At the BEEF-vdW level, Zr3V2Zn (space group P4/mmm, no. 123) (on the lattice of Zr3Ti2Zn) (remark: without LO-TO splitting) shows an ω_max(Γ) of 233 cm⁻¹.
At the r²SCAN+rVV10 shifted to the HSE06 gap level, C20H14O2S2 (space group C2/c, no. 15) shows a principal refractive index at 589 nm (axis inclined 6° to c) of 1.68, a n(589 nm) nearly ⊥ bc of 2.19 and a refractive index at 589 nm for light polarized along b of 2.44.